DFT results

formula, space group, method, remark, largest persistent d-electron local moment in the paramagnet [μB], largest instantaneous d-electron local moment [μB]
BiGa₂FeO₆, R3, PBEsol+DMFT, not the ground state, 4.746, 4.769